{"formula": "Pb2NbO2(SeO3)2Cl", "sg": "P21, no. 4", "xc": "RPBE", "remark": "it relaxed far from the starting structure", "unit cell volume [Å³]": 545.7, "number of atoms in the cell": 28}
{"formula": "Mg2VSe4F", "sg": "P63/mmc, no. 194", "xc": "r²SCAN+rVV10", "unit cell volume (16 atoms) [Å³]": 354.7}
{"formula": "Cs2MgI4", "sg": "I4/mmm, no. 139", "xc": "GGA-PBEsol", "unit cell volume [Å³]": 624.5, "number of formula units Z": 2, "volume per atom [Å³]": 44.60}
{"formula": "ScNiLiAl", "sg": "F-43m, no. 216", "xc": "GGA-PBEsol", "unit cell volume [Å³]": 228.8, "number of atoms in the cell": 16, "volume per atom [Å³]": 14.30}
{"formula": "KTiCuAs2", "sg": "I-4m2", "xc": "r²SCAN+rVV10", "unit cell volume (Z = 2) [Å³]": 223.7, "volume per atom [Å³]": 22.37}
{"formula": "La3As2S", "sg": "P-3m1, no. 164", "xc": "r²SCAN", "unit cell volume (6 atoms) [Å³]": 170.2, "volume per atom [Å³]": 28.37}
{"formula": "Mg2TlSn2As5", "sg": "P-4, no. 81", "xc": "r²SCAN+rVV10", "unit cell volume [Å³]": 2233, "number of formula units Z": 8, "volume per atom [Å³]": 27.91}
{"formula": "MnMoP2", "sg": "P63/mmc, no. 194", "xc": "r²SCAN-L", "remark": "doubtful", "unit cell volume [Å³]": 110.5, "number of formula units Z": 2, "volume per atom [Å³]": 13.81}